DFT results

According to r2SCAN + spin-orbit coupling, ZnCu$_2$Sr$_2$O$_2$Se$_2$ (I4/mmm) (remark: The undoped crystal's own electrons and holes change the coefficient by 10 μV/K or more up to 10¹⁸ per cm³ at 900 K, and the second set's often at heavier doping and lower temperature too. Those values hang on the gap, and on giving electrons and holes the same relaxation time. r2SCAN usually makes a gap too narrow. HSE06 gives these bands a gap of 1.86 eV) has a n$_i$(600 K) of 8.6e+14 cm^-3 and a n$_i$(900 K) of 6e+16 cm^-3.

At the r2SCAN + spin-orbit coupling level, NiAs-type MgTe (remark: The undoped crystal's own electrons and holes change the coefficient by 10 μV/K or more up to 10¹⁸ per cm³ at 900 K, and the second set's often at heavier doping and lower temperature too. Those values hang on the gap, and on giving electrons and holes the same relaxation time. r2SCAN usually makes a gap too narrow. HSE06 gives these bands a gap of 1.24 eV) shows a n$_i$(600 K) of 5.6e+14 cm^-3 and a n$_i$(900 K) of 4.7e+16 cm^-3.

According to r2SCAN + spin-orbit coupling, PrRh3C (Pm-3m) (remark: The undoped crystal's own electrons and holes change the coefficient by 10 μV/K or more up to 10²¹ per cm³ at 300 K, up to 10²¹ at 600 K and up to 10²¹ at 900 K, and the second set's often at heavier doping and lower temperature too. Those values, of which some even have their sign reversed, hang on the overlap, and on giving electrons and holes the same relaxation time. r2SCAN can close a real gap. In the DFT code and without spin-orbit coupling, HSE06 gives these bands no gap) has a n$_i$(300 K) of 1.4e+21 cm^-3, a n$_i$(600 K) of 1.4e+21 cm^-3 and a n$_i$(900 K) of 1.5e+21 cm^-3.

According to r2SCAN + spin-orbit coupling, AgP$_2$ (silver phosphide) (P2$_1$/c) (remark: The undoped crystal's own electrons and holes change the coefficient by 10 μV/K or more up to 10¹⁸ per cm³ at 900 K, and the second set's often at heavier doping and lower temperature too. Those values hang on the gap, and on giving electrons and holes the same relaxation time. r2SCAN usually makes a gap too narrow. HSE06 gives these bands a gap of 1.23 eV) has a n$_i$(600 K) of 1.6e+16 cm^-3 and a n$_i$(900 K) of 5.5e+17 cm^-3.

According to HSE06 + spin-orbit coupling, chalcopyrite-type ZnGeP$_2$ has a n$_i$(900 K) of 7.6e+14 cm^-3.

At the r2SCAN + spin-orbit coupling level, Sr3In4Pb (Cmcm) (remark: The undoped crystal's own electrons and holes change the coefficient by 10 μV/K or more up to 10²⁰ per cm³ at 300 K, up to 10²¹ at 600 K and up to 10²¹ at 900 K, and the second set's often at heavier doping and lower temperature too. Those values hang on the overlap, and on giving electrons and holes the same relaxation time. r2SCAN can close a real gap. HSE06 gives these bands no gap) shows a n$_i$(300 K) of 3.2e+20 cm^-3, a n$_i$(600 K) of 3.9e+20 cm^-3 and a n$_i$(900 K) of 5e+20 cm^-3.

At the HSE06 + spin-orbit coupling level, HgAg$_2$GeSe$_3$S (Cm) shows a n$_i$(600 K) of 5.5e+15 cm^-3 and a n$_i$(900 K) of 1.8e+17 cm^-3.

According to r2SCAN + spin-orbit coupling, TmMgGa intermetallic (P$\bar{6}$2m) (remark: The undoped crystal's own electrons and holes change the coefficient by 10 μV/K or more up to 10²⁰ per cm³ at 300 K, up to 10²¹ at 600 K and up to 10²¹ at 900 K, and the second set's often at heavier doping and lower temperature too. Those values, of which some even have their sign reversed, hang on the overlap, and on giving electrons and holes the same relaxation time. r2SCAN can close a real gap. In the DFT code and without spin-orbit coupling, HSE06 gives these bands no gap) has a n$_i$(300 K) of 3.2e+20 cm^-3, a n$_i$(600 K) of 3.7e+20 cm^-3 and a n$_i$(900 K) of 4.7e+20 cm^-3.

At the HSE06 + spin-orbit coupling level, Y$_2$SnSe$_4$ (yttrium tin selenide) (C2/m) shows a n$_i$(600 K) of 5.7e+14 cm^-3 and a n$_i$(900 K) of 5.2e+16 cm^-3.

According to r2SCAN + spin-orbit coupling, Sc$_2$Se$_3$ (scandium selenide) (Fddd) (remark: The undoped crystal's own electrons and holes change the coefficient by 10 μV/K or more up to 10¹⁸ per cm³ at 900 K, and the second set's often at heavier doping and lower temperature too. Those values hang on the gap, and on giving electrons and holes the same relaxation time. r2SCAN usually makes a gap too narrow. HSE06 gives these bands a gap of 1.30 eV) has a n$_i$(600 K) of 2.1e+16 cm^-3 and a n$_i$(900 K) of 6.1e+17 cm^-3.

According to HSE06 + spin-orbit coupling, LiMg$_2$Tl intermetallic (Fm$\bar{3}$m) has a n$_i$(300 K) of 1.4e+21 cm^-3, a n$_i$(600 K) of 1.4e+21 cm^-3 and a n$_i$(900 K) of 1.5e+21 cm^-3.

At the r2SCAN + spin-orbit coupling level, BaMgSi (barium magnesium silicide) (Pnma) (remark: The undoped crystal's own electrons and holes change the coefficient by 10 μV/K or more up to 10¹⁸ per cm³ at 300 K, up to 10¹⁹ at 600 K and up to 10²⁰ at 900 K, and the second set's often at heavier doping and lower temperature too. Those values hang on the gap, and on giving electrons and holes the same relaxation time. r2SCAN usually makes a gap too narrow. HSE06 gives these bands a gap of 0.37 eV) shows a n$_i$(300 K) of 1.7e+17 cm^-3, a n$_i$(600 K) of 6.4e+18 cm^-3 and a n$_i$(900 K) of 2.9e+19 cm^-3.

At the r2SCAN + spin-orbit coupling level, NaAuTe (P63/mmc) (remark: The undoped crystal's own electrons and holes change the coefficient by 10 μV/K or more up to 10²⁰ per cm³ at 300 K, up to 10²⁰ at 600 K and up to 10²⁰ at 900 K, and the second set's often at heavier doping and lower temperature too. Those values, of which some even have their sign reversed, hang on the overlap, and on giving electrons and holes the same relaxation time. r2SCAN can close a real gap) shows a n$_i$(300 K) of 2.4e+19 cm^-3, a n$_i$(600 K) of 4e+19 cm^-3 and a n$_i$(900 K) of 6e+19 cm^-3.

According to hybrid DFT (HSE06), ErAgSn intermetallic (P6$_3$mc) has a n$_i$(300 K) of 4.3e+20 cm^-3, a n$_i$(600 K) of 4.5e+20 cm^-3 and a n$_i$(900 K) of 4.8e+20 cm^-3.

According to r2SCAN + spin-orbit coupling, LaAuSn intermetallic (P6$_3$mc) (remark: The undoped crystal's own electrons and holes change the coefficient by 10 μV/K or more up to 10²⁰ per cm³ at 300 K, up to 10²⁰ at 600 K and up to 10²⁰ at 900 K, and the second set's often at heavier doping and lower temperature too. Those values, of which some even have their sign reversed, hang on the overlap, and on giving electrons and holes the same relaxation time. r2SCAN can close a real gap) has a n$_i$(300 K) of 9.1e+19 cm^-3, a n$_i$(600 K) of 1.6e+20 cm^-3 and a n$_i$(900 K) of 2.6e+20 cm^-3.

At the HSE06 + spin-orbit coupling level, RbPt$_2$Se$_3$ (rubidium platinum selenide) (R$\bar{3}$m) shows a n$_i$(900 K) of 1.5e+16 cm^-3.